Within r²SCAN+rVV10, a film of SrPd$_5$(0001) [P6/mmm] on Na$_3$Sb(0001) [P6$_3$/mmc] (remark: this method failed a lab check: work of separation) is found to have an interface separation energy of 2.07 J/m^2. Within r²SCAN+rVV10, the CaF$_2$(110)/Ru(0001) interface (remark: this method failed a lab check: a work of adhesion's change between two substrates) is found to have a work of interfacial separation per unit area of 0.58 J/m^2, an adhesion work (no more than twice the surface energy of the metal) of 0.58 J/m^2 and a contact angle θ of 145 deg. a film of CoO(100) [Fm$\bar{3}$m] on CrN(100) [Fm$\bar{3}$m] was studied in r²SCAN+rVV10, where its interface separation energy equals 3.04 J/m^2, its minimum interfacial distance equals 2.09 Å and its interface dipole (ID) equals -0.669 eV. Within r²SCAN+rVV10, P4/mmm TiAlN2(110) [rock salt (100)] on P4/mcc TaTe4(100) is found to have an interface separation energy of 0.96 J/m^2, a minimum interfacial distance of 2.69 Å and a ΔΦ (TiAlN$_2$ relative to TaTe$_4$) of -2.26 eV. Within r²SCAN+rVV10, a film of Co(0001) [P6$_3$/mmc] on TaO$_2$(100) [P4$_2$/mnm] is found to have an interface separation energy of 1.95 J/m^2, a minimum interfacial distance of 1.98 Å and a ΔΦ (Co relative to TaO$_2$) of 0.49 eV. a film of HoMg(110) [Pm$\bar{3}$m] on PtCoO$_2$(01$\bar{1}$2) [R$\bar{3}$m] was studied in r²SCAN+rVV10, where its interface separation energy equals 3.77 J/m^2, its minimum interfacial distance equals 1.94 Å and its ΔΦ (HoMg relative to PtCoO$_2$) equals -1.23 eV. R3m InGaZnO4(11-20) on P63/mmc BN(0001) was studied in r²SCAN+rVV10, where its interface separation energy equals 0.40 J/m^2, its minimum interfacial distance equals 2.87 Å and its interface dipole (ID) equals 0.36 eV. a film of RuO$_2$(100) [P4$_2$/mnm] on TaSe$_3$(001) [P2$_1$/m] was studied in r²SCAN+rVV10, where its interface separation energy equals 0.44 J/m^2, its minimum interfacial distance equals 1.89 Å and its ΔΦ (RuO$_2$ relative to TaSe$_3$) equals 0.21 eV. a film of Cr$_2$AlC(0001) [P6$_3$/mmc] on WN(0001) [P$\bar{6}$m2] was studied in r²SCAN+rVV10, where its interface separation energy equals 7.72 J/m^2, its minimum interfacial distance equals 2.66 Å and its ΔΦ (Cr$_2$AlC relative to WN) equals -0.596 eV. Ag(111) on Al-ended Ta2AlC(0001) (211 MAX structure) was studied in r²SCAN+rVV10, where its work of interfacial separation per unit area equals 2.70 J/m^2, its adhesion work (no more than twice the surface energy of the metal) equals 2.48 J/m^2, its contact angle θ equals 0 deg and its interface spacing equals 2.22 Å. Within r²SCAN+rVV10, Fm-3m CaS(100) on Pa-3 RuTe2(100) is found to have an interface separation energy of 0.338 J/m^2, a minimum interfacial distance of 3.42 Å and an interface dipole (ID) of -0.244 eV. Within r²SCAN+rVV10, the KTaO$_3$(110)/Ru(0001) interface (remark: this method failed a lab check: a work of adhesion's change between two substrates) is found to have a work of interfacial separation per unit area of 1.24 J/m^2, an adhesion work (no more than twice the surface energy of the metal) of 1.24 J/m^2 and a contact angle θ of 128 deg.